Simulation summary

Formula; Symmetry; Functional; Result
ScPdSn; F-43m; vdW-DF3-opt1; cell volume V (12 atoms) 253.6 Å³
Li3H3I2ClBr3; Cm, No. 8; r2SCAN; cell volume V (24 atoms) 621.4 Å³